Simulation summary

We ran GGA-PBE on orthorhombic Lu₄FeGe₈ (Pmm2) and found that its conventional cell volume is 252.8 Å³ and its number of formula units Z is 1. We ran GGA-PBE on monoclinic AuCr₂MnO₄ (C2/m) and found that its conventional cell volume (16 atoms) is 190.2 Å³ and its volume per atom is 11.89 Å³. We ran PET-MAD-S 1.6 (machine-learned potential) on Na2LiVS2Se2 (P2) and found that its conventional cell volume (8 atoms) is 281.0 Å³. We ran r²SCAN on tetragonal PdPtCd₂ (P4/mmm) and found that its conventional cell volume is 67.80 Å³ and its number of atoms in the cell is 4. When rhombohedral YGaH₆ (R3̄m) is calculated with r²SCAN, the conventional cell volume (hexagonal axes, 24 atoms) is 205.0 Å³. We ran DFT-LDA on trigonal ZrVSe₃Te (P3m1) and found that its conventional cell volume (6 atoms) is 131.3 Å³. When orthorhombic PtNi₃ (Cmmm) is calculated with GGA-PBE, the conventional cell volume is 98.25 Å³ and the number of atoms in the cell is 8. We ran GGA-PBEsol on orthorhombic TiTaNb₂Co₄ (Amm2) and found that its conventional cell volume is 213.7 Å³ and its number of atoms in the cell is 16. When SrNiSi3 (I4mm) is calculated with GGA-PBE, the conventional cell volume is 172.9 Å³ and the number of formula units Z is 2. We ran r²SCAN on orthorhombic CsSc₂Zr₁₄Ga₄Si₁₀Sb₂ (Cmmm) and found that its conventional cell volume (66 atoms) is 1309 Å³. We ran GGA-PBE on tetragonal Ga₂Te₅ (I4/m) and found that its conventional cell volume is 465.8 Å³ and its number of atoms in the cell is 14. We ran rev-vdW-DF2 on monoclinic ordered BiI₀.₅Br₀.₅ (C2/m) and found that its conventional cell volume is 613.0 Å³ and its number of atoms in the cell is 16.